According to DFT-r2SCAN, Zr4Mn [I4/m] has a heat of formation of 0.07 eV/atom.

At the PET-OMat-S (machine-learned potential) level, NiSiP2 [Ima2] shows a heat of formation of -0.25 eV/atom.